Simulation summary

At the r2SCAN meta-GGA level, the V-W-Fe compound V6WFe (Amm2) shows a unit cell volume of 209.3 Å³, a number of atoms in the cell of 16 and a volume per atom of 13.08 Å³.
According to DFT (PBEsol), Rb2TlBr3 (rubidium thallium bromide) (Immm) has a unit cell volume of 460.0 Å³ and a number of atoms in the cell of 12.
According to r2SCAN meta-GGA, Sc11Co4Al9 (Cmmm) has a unit cell volume of 859.7 Å³ and a number of atoms in the cell of 48.
According to r²SCAN+rVV10, Li2BaSrBi2 (P-3m1) has a unit cell volume of 185.6 Å³ and a number of formula units Z of 1.
At the r2SCAN meta-GGA level, HgVS2 (mercury vanadium sulfide) (Pmc21) shows a unit cell volume (8 atoms) of 163.5 Å³.
At the r2SCAN meta-GGA level, Cd2HfSnO6 (cadmium hafnium tin oxide) (R3) shows a unit cell volume (hexagonal axes) of 376.9 Å³ and a number of formula units Z of 3.
At the r2SCAN meta-GGA level, the Ca-Cd-Pb compound Ca2CdPb (Fm-3m) shows a unit cell volume (Z = 4) of 458.4 Å³.
According to PET-OMAD-S (machine-learned potential), the Be-Mg-Ga compound Be9MgGa2 (P-62m) has a unit cell volume of 131.8 Å³, a number of formula units Z of 1 and a volume per atom of 10.99 Å³.